Within SevenNet-0 (machine-learned potential), Ta2V2GeSi (space group No. 99) is found to have a volume of the conventional unit cell of 90.45 Å³ and a number of formula units Z of 1. Within r2SCAN+rVV10, WMoTe2S2 (space group No. 31) is found to have a volume of the conventional unit cell of 261.8 Å³ and a number of formula units Z of 2. InSi2VO8 (space group No. 119) was studied in vdW-DF-C09, where its volume of the conventional unit cell (24 atoms) equals 245.8 Å³. Within r2SCAN+D3(BJ), NbSn3S2Se6 (space group No. 156) is found to have a volume of the conventional unit cell of 287.4 Å³ and a number of atoms in the cell of 12. Within r2SCAN meta-GGA, Na3MoO4 (space group No. 121) is found to have a volume of the conventional unit cell of 234.7 Å³, a number of formula units Z of 2 and a volume per atom of 14.67 Å³. Within PET-OMAD-S (machine-learned potential), Si4Ge3C (space group P-43m) is found to have a volume of the conventional unit cell (Z = 1) of 143.2 Å³ and a volume per atom of 17.90 Å³. Within DFT (PBEsol), YSc3AlInAs6 (space group No. 25) is found to have a volume of the conventional unit cell (12 atoms) of 251.7 Å³ and a volume per atom of 20.97 Å³. Au14SbAs (space group Amm2) was studied in r2SCAN meta-GGA, where its volume of the conventional unit cell equals 580.2 Å³ and its number of formula units Z equals 2. Within PET-OMat-S (machine-learned potential), Ti3Ta2NbV3Ru3 (space group No. 35) is found to have a volume of the conventional unit cell of 369.3 Å³ and a number of atoms in the cell of 24. Ca2TaPt4Si3 (space group No. 115) was studied in r2SCAN meta-GGA, where its volume of the conventional unit cell (10 atoms) equals 180.1 Å³. HgSe (space group No. 62) was studied in r2SCAN+D3(BJ), where its volume of the conventional unit cell equals 221.2 Å³ and its number of formula units Z equals 4. KVN2 (space group No. 122) was studied in r2SCAN meta-GGA, where its volume of the conventional unit cell (Z = 4) equals 254.2 Å³. Mo10AlSn (space group C2/m) was studied in DFT (PBEsol), where its volume of the conventional unit cell (24 atoms) equals 374.0 Å³. ScOs2O6 (space group No. 14) was studied in r2SCAN meta-GGA, where its volume of the conventional unit cell (Z = 2) equals 199.1 Å³ and its volume per atom equals 11.06 Å³. AgMo3 (space group No. 221) was studied in DFT (PBEsol), where its volume of the conventional unit cell equals 61.54 Å³ and its number of formula units Z equals 1. Na16TbNi12 (space group I-43m) was studied in DFT (PBE), where its volume of the conventional unit cell (58 atoms) equals 1112 Å³. NaErCl4 (space group No. 13) was studied in r2SCAN+rVV10, where its volume of the conventional unit cell equals 312.6 Å³ and its number of atoms in the cell equals 12. SrSCl (space group No. 64) was studied in r2SCAN meta-GGA, where its volume of the conventional unit cell equals 630.7 Å³ and its number of atoms in the cell equals 24. Hf5CN4 (space group R-3m) was studied in PET-MAD-S 1.6 (machine-learned potential), where its volume of the conventional unit cell (hexagonal axes) equals 354.5 Å³ and its number of formula units Z equals 3. YAl2N3 (space group P-3m1) was studied in DFT (PBEsol), where its volume of the conventional unit cell equals 62.61 Å³ and its number of atoms in the cell equals 6. MoHg7P13 (space group No. 147) was studied in r2SCAN meta-GGA, where its volume of the conventional unit cell (Z = 2) equals 967.7 Å³ and its volume per atom equals 23.04 Å³. Within r2SCAN meta-GGA, BaH2TeO2F4 (space group Pmn21) is found to have a volume of the conventional unit cell of 273.0 Å³ and a number of atoms in the cell of 20. Within r2SCAN+U, HoCdMnScO6 (space group No. 14) is found to have a volume of the conventional unit cell (Z = 4) of 450.0 Å³ and a volume per atom of 11.25 Å³. bcc Ta was studied in DFT (PBE), where its volume of the conventional unit cell (2 atoms) equals 36.59 Å³.